* Hf3Ge2 (P4/mbm): r²SCAN with the coupling to phonons electronic specific heat coefficient γ calculated with r2SCAN 11.21 mJ/(mol K²)